Simulation summary

r²SCAN0 run on Y16FeW7O48 (P1) (remark: the magnetic order is undecided) finished: magnetic moment per atom = 0.06 μB per atom
DFT (r2SCAN) run on GdY2Ni9 (R-3m) finished: magnetic moment per atom = 0.44 μB per atom
r²SCAN+rVV10 run on CaScTe2 (P6_3/mmc) (remark: the magnetic order is undecided) finished: magnetic moment per atom = 0.20 μB per atom
r²SCAN+U+rVV10 run on Ga2VO4 (Imma) finished: magnetic moment per atom = 0.00 μB per atom
DFT (r2SCAN) run on La2BeSiO2 (P6_3/mmc) finished: magnetic moment per atom = 0.00 μB per atom
r²SCAN+U run on Cu2FeO4 (Imma) finished: magnetic moment per atom = 0.00 μB per atom
DFT (r2SCAN) run on Y3ZrPt12 (P4/mmm) finished: magnetic moment per atom = 0.00 μB per atom
DFT (r2SCAN) run on HfCoPt6 (P4/mmm) finished: magnetic moment per atom = 0.40 μB per atom